Calculated properties

compound & space group & theory & remark & result \\
\hline
film of I4/mcm Hf2Ge(101) on Fm-3m PbSe(100) & - & r²SCAN+rVV10 & this method failed a lab check: work of separation & work of separation 1.85 J/m^2 \\
RhPtZn4Ge2 & P-6m2 & DFT (r2SCAN) & - & DOS(E_F) 0.19 per eV per atom \\